First-principles data

[rev-vdW-DF2] ThSe2 in Pnma: unit cell volume = 304.7 Å³, number of formula units Z = 4
[r2SCAN] Ba2CdB2O6 in C2/m: unit cell volume = 300.2 Å³, number of formula units Z = 2, volume per atom = 13.65 Å³
[r2SCAN+rVV10] KCu₃S₂ in P3̄m1, no. 164: unit cell volume = 134.0 Å³, number of atoms in the cell = 6, volume per atom = 22.34 Å³
[PBEsol] Pt8Sn in I4/mmm: unit cell volume = 278.2 Å³, number of atoms in the cell = 18
[PET-OMAD-S (machine-learned potential)] BeCd₂STe₂ in I4̄m2, no. 119: unit cell volume = 320.3 Å³, number of formula units Z = 2
[AM05] RbLi₂F₃ in Immm, no. 71 (remark: doubtful: it relaxed to a cell whose proportions differ from the given one's by over 8%): unit cell volume (Z = 2) = 150.1 Å³
[PET-OMat-S (machine-learned potential)] Fe₁₃Ir₃ in P4/mmm, no. 123: unit cell volume = 199.8 Å³, number of formula units Z = 1
[MACE-MPA-0 (machine-learned potential)] stillwellite-type SrBPO5 in P3221: unit cell volume = 288.0 Å³, number of formula units Z = 3
[PBE+D3(BJ)] WSeTe in P6̄m2, no. 187: unit cell volume (Z = 2) = 131.8 Å³
[PBEsol] NaCO₃ in R3̄c, no. 167: unit cell volume (hexagonal axes) = 384.2 Å³, number of formula units Z = 6
[r2SCAN] TiFeRuSn in F4̄3m, no. 216: unit cell volume (Z = 4) = 233.4 Å³, volume per atom = 14.59 Å³
[PBE] W2C in P-31m: unit cell volume (Z = 3) = 114.0 Å³
[r2SCANh] Cs₉In₅Si₇O₂₆ in P1, no. 1: unit cell volume = 792.9 Å³, number of formula units Z = 1
[r2SCAN] Be₂ScF₇ in C2/m, no. 12: unit cell volume = 669.6 Å³, number of atoms in the cell = 40
[r2SCAN] Rb2TiTeO6 in R3: unit cell volume (hexagonal axes) = 477.3 Å³, number of atoms in the cell = 30, volume per atom = 15.91 Å³
[r2SCAN+rVV10] CaHN in Ama2, no. 40: unit cell volume = 130.5 Å³, number of formula units Z = 4
[r2SCAN+U+rVV10] rozenite (FeSO₄·4H₂O): unit cell volume (72 atoms) = 619.9 Å³, volume per atom = 8.610 Å³
[r2SCAN] Ni in Fm-3m: unit cell volume (4 atoms) = 42.26 Å³
[EAM (force field)] Ta₂AgCu₃ in P3m1, no. 156: unit cell volume (Z = 1) = 88.74 Å³
[PBEsol] PbSi₆C₇ in R3m, no. 160: unit cell volume (hexagonal axes) = 475.3 Å³, number of atoms in the cell = 42
[PBEsol] Na₂SnAs₂ in Ibam, no. 72: unit cell volume (20 atoms) = 558.2 Å³
[optB88-vdW] AlAg in P4/mmm, no. 123: unit cell volume = 34.80 Å³, number of formula units Z = 1, volume per atom = 17.40 Å³
[r2SCAN] As₂SiO₅ in Cmc2₁, no. 36: unit cell volume = 449.3 Å³, number of formula units Z = 4, volume per atom = 14.04 Å³
[LDA] alpha-lithium nitride: unit cell volume (Z = 1) = 41.16 Å³, volume per atom = 10.29 Å³
[r2SCAN+rVV10] YBiO in R3̄m, no. 166: unit cell volume (hexagonal axes, Z = 6) = 425.5 Å³
[MACE-MPA-0 (machine-learned potential)] NiAgCu2 in P2/m: unit cell volume = 53.32 Å³, number of atoms in the cell = 4
[LDA] MgHgS₂ in I4₁/amd, no. 141: unit cell volume = 301.2 Å³, number of formula units Z = 4, volume per atom = 18.82 Å³
[optB88-vdW] MgPd₂Ag in Fm3̄m, no. 225: unit cell volume = 260.9 Å³, number of formula units Z = 4, volume per atom = 16.31 Å³
[PBE] NbSiC₂ in P3m1, no. 156: unit cell volume (Z = 2) = 99.57 Å³
[rigid-ion Morse (force field)] SnSiO4 in Cmmm: unit cell volume = 121.0 Å³, number of formula units Z = 2
[r2SCAN] Al₄As₃N in Pm3̄m, no. 221: unit cell volume = 127.4 Å³, number of atoms in the cell = 8
[r2SCAN] LiHf₃As₄ in Pm3̄m, no. 221: unit cell volume = 156.5 Å³, number of atoms in the cell = 8